Simulation summary

CdHgS2 (cadmium mercury sulfide) in No. 156, -1.2% (10-10) biaxial strain by DFT (PBE) → energy relative to the unstrained structure 1.844 meV/atom, average in-plane normal stress (+ tensile, − compressive) -0.887 GPa
MgHgS2 in P-4m2 by DFT (PBEsol) → volume per atom 23.9 Å³/atom
Cd2HgZn2S5 (cadmium mercury zinc sulfide) in No. 160, substitutional Bi on the S site (Bi_{S}) (next to 4 Zn), 20% Bi-doped by DFT (PBE) → length of lattice vector a 4.113 Å, unit cell dimension c 53.34 Å, average bond length at the dopant site (4 nearest neighbors) 2.781 Å, volume change per atom 9.344 %
ScGaN2 (scandium gallium nitride) in No. 166, at a pressure of 8 GPa by TASK → hole effective mass (harmonic mean over directions) 0.733 mₑ
rock-salt TiC in Fm-3m, -1.6% biaxial strain in the (001) plane by DFT (PBEsol) → electronic density of states near the Fermi level (within about 0.2 eV) 0.147 states/eV per atom, ħω_p (directional average) 3.656 eV, Drude plasma frequency for light polarized in the basal plane 3.670 eV, intraband plasma frequency ωp (E ∥ c) 3.628 eV, ρ × λ (directional average) 22.96 10⁻¹⁶ Ω m², ρ0λ within the basal plane 23.04 10⁻¹⁶ Ω m²
BAlN2 in No. 160 by r2SCAN+D4 → conduction-band effective mass 0.42 mₑ
LiNi4Ga in Amm2 by DFT (PBE) → mass per unit volume 7.59 g/cm³, energy above the lowest-energy combination of other phases 44 meV/atom, cohesive energy of the solid 4.05 eV per atom, density of states at the Fermi level 0.94 per eV per atom
ScAlB2O6 in C2/c by DFT (r2SCAN) → volume per atom 8.1 Å³/atom